First-principles data

Crystal & Space group & Method & Result \\
\hline
HfCuAl & Imma, orthorhombic & DFT-r2SCAN & ε″ (interband, 3 eV) 9.6; ε″ (interband, 5 eV) 8.8 \\
TiPdZnAl & F-43m, cubic & DFT-r2SCAN & ε″ (interband, 0.5 eV) 6.1; ε″ (interband, 0.75 eV) 9.9; ε″ (interband, 1 eV) 25; ε″ (interband, 1.25 eV) 29; ε″ (interband, 1.5 eV) 23; ε″ (interband, 2 eV) 14 \\
Cu2SeS3 & Pm & DFT-r2SCAN & ε″ (interband, 0.5 eV) 16; ε″ (interband, 0.75 eV) 16; ε″ (interband, 1 eV) 9.8; ε″ (interband, 1.25 eV) 5.5; ε″ (interband, 1.5 eV) 4.0; ε″ (interband, 2 eV) 1.7 \\
Sr2RhZn4Ga3 & P-4m2, tetragonal & DFT-r2SCAN & ε″ (interband, 0.5 eV) 61; ε″ (interband, 0.75 eV) 60; ε″ (interband, 1 eV) 30; ε″ (interband, 1.25 eV) 26; ε″ (interband, 1.5 eV) 26; ε″ (interband, 2 eV) 15 \\
Sr2Rh4Ga3Sn & P-4m2, tetragonal & DFT-r2SCAN & ε″ (interband, 0.5 eV) 78; ε″ (interband, 0.75 eV) 43; ε″ (interband, 1 eV) 36; ε″ (interband, 1.25 eV) 32; ε″ (interband, 1.5 eV) 23; ε″ (interband, 2 eV) 16 \\
Ni4AuIn & F-43m, cubic & DFT-r2SCAN & ε″ (interband, 0.5 eV) 79; ε″ (interband, 0.75 eV) 41; ε″ (interband, 1 eV) 33; ε″ (interband, 1.25 eV) 29; ε″ (interband, 1.5 eV) 25; ε″ (interband, 2 eV) 16 \\
Sc16O15 & R-3m, rhombohedral & DFT-r2SCAN & ε″ (interband, 0.5 eV) 138; ε″ (interband, 0.75 eV) 50; ε″ (interband, 1 eV) 25; ε″ (interband, 1.25 eV) 13; ε″ (interband, 1.5 eV) 6.7; ε″ (interband, 2 eV) 3.0 \\
Rh2IrAl8 & Cm, monoclinic & DFT-r2SCAN & ε″ (interband, 3 eV) 13; ε″ (interband, 5 eV) 11 \\